Formula & Space group & System & Functional & Remark & Result \\
\hline
Ta$_5$Ge$_3$ & I4/mcm, no. 140 & at 600 K & DFT-r2SCAN & metallic, and in good metals electrons carry most of the heat; by r2SCAN, their part is 22 W/(m K) at 300 K; the lattice part leaves out scattering by electrons, so may be too high & lattice thermal conductivity 3.5 W/mK; isotopically pure κ$_{ph}$ 3.6 W/mK; lattice thermal conductivity at a crystallite size of 100 nm 2.7 W/mK; thermal diffusivity due to phonons 1.4 mm²/s; C$_V$ 2.48 MJ/(m³ K); anharmonic linewidth/frequency (heat-capacity-weighted, %) 1.6 \\
LiTl$_2$CuSe$_4$ & I$\bar{4}$, no. 82 & at 300 K & r2SCAN+rVV10 & - & κ$_L$ along a 2.9 W/mK; lattice contribution to the b-axis thermal conductivity 2.9 W/mK; κ$_{lat}$ (c axis) 2.6 W/mK \\
Ca$_3$Al$_2$As$_4$ & Pnnm, no. 58 & at 300 K & DFT-r2SCAN & - & κ$_L$ along a 2.6 W/mK; lattice contribution to the b-axis thermal conductivity 2.8 W/mK; κ$_{lat}$ (c axis) 7.2 W/mK \\
CoGe(BO$_3$)$_2$ & R$\bar{3}$, no. 148 & at 600 K & r2SCAN+U & - & lattice thermal conductivity 9.0 W/mK; isotopically pure κ$_{ph}$ 9.2 W/mK; lattice thermal conductivity at a crystallite size of 100 nm 6.8 W/mK; thermal diffusivity due to phonons 2.3 mm²/s; C$_V$ 3.96 MJ/(m³ K); anharmonic linewidth/frequency (heat-capacity-weighted, %) 1.9 \\
Ba$_2$Cu$_2$NiF$_{12}$ & P$\bar{1}$, no. 2 & at 300 K & r2SCAN+U & - & lattice thermal conductivity 1.9 W/mK; isotopically pure κ$_{ph}$ 1.9 W/mK; lattice thermal conductivity at a crystallite size of 100 nm 1.6 W/mK; thermal diffusivity due to phonons 0.70 mm²/s; C$_V$ 2.70 MJ/(m³ K); anharmonic linewidth/frequency (heat-capacity-weighted, %) 2.9 \\
orthorhombic Ba3ZnB5O14P & Pmn21 & temperature: 300 K & DFT-r2SCAN & - & lattice thermal conductivity 1.4 W/mK; isotopically pure κ$_{ph}$ 1.5 W/mK; lattice thermal conductivity at a crystallite size of 100 nm 1.2 W/mK; thermal diffusivity due to phonons 0.70 mm²/s; C$_V$ 2.02 MJ/(m³ K); anharmonic linewidth/frequency (heat-capacity-weighted, %) 2.9 \\
ordered Hf$_{0.5}$Ti$_{0.5}$O$_2$ & P$\bar{1}$, no. 2 & at 600 K & DFT-r2SCAN & - & κ$_L$ along a 3.2 W/mK; lattice contribution to the b-axis thermal conductivity 3.3 W/mK; κ$_{lat}$ (c axis) 2.5 W/mK \\
NaZnHP$_2$O$_7$ & P$\bar{1}$, no. 2 & at 300 K & DFT-r2SCAN & - & κ$_L$ along a 1.9 W/mK; lattice contribution to the b-axis thermal conductivity 1.7 W/mK; κ$_{lat}$ (c axis) 1.6 W/mK \\